With LDA, we obtain for the Co-Ni compound Co3Ni [Pm-3m, No. 221] a volume of the unit cell (Z = 1) of 40.18 Å³ and a volume per atom of 10.04 Å³.